With PBE0, we obtain for AlScY2Li2P2N8 in P-4, #81 a cell volume V of 186.2 Å³, a number of formula units Z of 1 and a volume per atom of 11.64 Å³. With r2SCAN+U, we obtain for Mn5Sr5O13 in P4/m, #83 a cell volume V (23 atoms) of 283.4 Å³. Calculations on Pb3ZnSe2Te2 in R3m, #160 with PET-MAD-S 1.6 (machine-learned potential) yield a cell volume V (hexagonal axes, Z = 3) of 731.2 Å³. Calculations on IrScLi3O6 in C2, #5 with r2SCAN yield a cell volume V of 219.1 Å³ and a number of atoms in the cell of 22. Calculations on SnMgGe2O4 in I4mm, #107 with LDA yield a cell volume V of 233.5 Å³ and a number of formula units Z of 2. With r2SCAN, we obtain for Ca2MgPd4Al3 in P-4m2 a cell volume V (10 atoms) of 193.7 Å³. Calculations on In8CoY2 in P4/mmm, #123 with r2SCAN+rVV10 yield a cell volume V (Z = 1) of 248.4 Å³. Calculations on CdMgS2 in P3m1, #156 with r2SCAN yield a cell volume V of 96.04 Å³ and a number of atoms in the cell of 4.